formula, symmetry, method, superconducting gap [meV], gap spread [%], London penetration depth [nm], coherence length [nm], Sommerfeld coefficient with phonon enhancement [mJ/(K² mol of formula units)], states of both spins at Fermi level [per eV per atom]
Au2Ga2Sr, "P4/nmm, #129", r²SCAN, 0.23, 28, 49, 410, 7.9, 0.40
Au3TiTe4, P-43m, r²SCAN, 0.31, 29, 110, 120, 24, 0.72